* monoclinic Au2TeS3 [Cc]: PBEsol Au-site bond length averaged over the 4 nearest neighbours 2.676 Å
* monoclinic Ba2Au2Te2Se [C2/m]: HSE06 Au-site bond length averaged over the 4 nearest neighbours 2.903 Å